Computed values

Task: estimate the HSE result for V2HfMoO8 [Cmm2] (remark: doubtful: it includes the strain energy of another functional's geometry).
Answer: heat of formation -2.60 eV/atom

Task: estimate the r2SCAN+rVV10 result for PbLa3Sb4Se4S8 [P1].
Answer: heat of formation -1.11 eV/atom

Task: estimate the r2SCAN+rVV10 result for Hg6As2Br2Cl [P-1].
Answer: heat of formation -0.24 eV/atom

Task: estimate the r²SCAN result for Ca₄HfAs₄ [No. 12].
Answer: heat of formation -1.30 eV/atom

Task: estimate the r2SCAN+rVV10 result for TaRh₂Te₆ [No. 12].
Answer: heat of formation -0.40 eV/atom

Task: estimate the r²SCAN result for Sr₅Ga [No. 123].
Answer: heat of formation -0.15 eV/atom

Q: What does r2SCAN+rVV10 give for Ba₄Ti₃V(BO₃)₈ [No. 167]?
A: The heat of formation is -3.04 eV/atom.

Q: What does r2SCAN+rVV10 give for CsSrScBr₆ [No. 163]?
A: The heat of formation is -2.11 eV/atom.

Q: What does r²SCAN give for scheelite-type yttrium orthovanadate [No. 88]?
A: The heat of formation is -3.27 eV/atom.

Task: estimate the HSE result for RbBrF₂ [No. 166].
Answer: heat of formation -1.82 eV/atom

Task: estimate the r²SCAN result for Sc2MgGa3 [Fmmm].
Answer: heat of formation -0.51 eV/atom

Task: estimate the r2SCAN+D3(BJ) result for HfNb₂Te₆ [No. 12].
Answer: heat of formation -0.65 eV/atom